| Crystal | Space group | Method | Remark | Result |
|---|---|---|---|---|
| PtPd2Tl | P4/mmm | rMS-RPBEl | - | volume of the unit cell (Z = 1) 65.83 Å³; volume per atom 16.46 Å³ |
| tetragonal ordered Sn0.0625Ge0.0625Si0.875 | P-42m, No. 111 | PET-OMAD-S (machine-learned potential) | - | unit cell volume 334.8 Å³; number of atoms in the cell 16 |
| rhombohedral Mg2Zn3Se4Te | R3m, No. 160 | HSE06 | - | unit cell volume (hexagonal axes) 770.4 Å³; number of formula units Z 3 |
| orthorhombic La3Sb2Se | Fddd, No. 70 | r²SCAN+rVV10 | - | unit cell volume 3125 Å³; number of formula units Z 16; volume per atom 32.55 Å³ |
| cubic Lu2ZnS4 | Fd-3m, No. 227 | MACE-MPA-0 (machine-learned potential) | - | cell volume 1272 Å³; number of formula units Z 8 |
| orthorhombic Ca3Co2O5 | Amm2, No. 38 | r²SCAN+U | - | volume of the unit cell 261.6 Å³; number of formula units Z 2 |
| BiI3-type FeCl3 | - | r²SCAN+rVV10 | not the ground state | cell volume (hexagonal axes) 550.3 Å³; number of formula units Z 6; volume per atom 22.93 Å³ |
| tetragonal ZrGeO4 | I-4m2, No. 119 | rigid-ion Morse (force field) | doubtful: it relaxed to a cell whose proportions differ from the given one's by over 8% | unit cell volume 147.9 Å³; number of formula units Z 2 |
| hexagonal NbOsSi | P-62m, No. 189 | PBE | - | unit cell volume 135.5 Å³; number of atoms in the cell 9 |
| Sc6NiPt5 | Cmmm | r²SCAN | - | conventional cell volume 417.8 Å³; number of formula units Z 2 |
| orthorhombic LiBaScS3 | Cmcm, No. 63 | r²SCAN | - | unit cell volume (24 atoms) 522.0 Å³ |
| 2H-CuInO2 | P63/mmc | PBE | - | unit cell volume 115.9 Å³; number of formula units Z 2; volume per atom 14.49 Å³ |
| tetragonal Cu2NiFeS4 | P-42m, No. 111 | r²SCAN | - | cell volume V (8 atoms) 139.5 Å³ |
| delta2-MoN | - | PBEsol | - | unit cell volume 39.03 Å³; number of formula units Z 2 |
| arsenopyrite FeAsS | - | PET-MAD-S 1.6 (machine-learned potential) | - | unit cell volume 170.9 Å³; number of formula units Z 4 |
| tetragonal Ti2Ag | I4/mmm, No. 139 | WC | - | volume of the conventional unit cell 100.1 Å³; number of atoms in the cell 6 |
| Hf2MoMn3 | R-3m | PBEsol | - | volume of the unit cell (hexagonal axes, Z = 3) 264.2 Å³; volume per atom 14.68 Å³ |
| orthorhombic ordered Sn0.25Si0.75 | Cmcm, No. 63 | SevenNet-l3i5 (machine-learned potential) | - | unit-cell volume (16 atoms) 379.9 Å³ |
| orthorhombic Hf3TiC4 | Cmmm, No. 65 | PBE | - | unit-cell volume 192.0 Å³; number of formula units Z 2 |
| orthorhombic CaB2C6 | Amm2, No. 38 | r²SCAN | - | unit cell volume 206.1 Å³; number of atoms in the cell 18 |
| Cd5Se2Te3 | I-4m2 | PET-OMAD-S (machine-learned potential) | - | unit cell volume 634.2 Å³; number of formula units Z 2; volume per atom 31.71 Å³ |
| rhombohedral ordered Mg0.5Zn0.5Se | R3m, No. 160 | PET-OMat-S (machine-learned potential) | - | cell volume (hexagonal axes, 12 atoms) 303.5 Å³ |
| MgSn2O3 | P4mm | LDA | - | unit cell volume 203.2 Å³; number of formula units Z 2; volume per atom 16.93 Å³ |
| tetragonal InGdPtGe2 | I-4m2, No. 119 | PBEsol | - | unit cell volume 197.6 Å³; number of atoms in the cell 10 |